First-principles data

When Ba$_5$IrGe$_2$ (Fmmm) is calculated with r2SCAN meta-GGA, the unit cell volume is 2298 Å³, the number of atoms in the cell is 64 and the volume per atom is 35.90 Å³.
We ran r2SCAN meta-GGA on Tb$_6$OsIr (Pmc2$_1$) and found that its unit cell volume (Z = 2) is 429.0 Å³.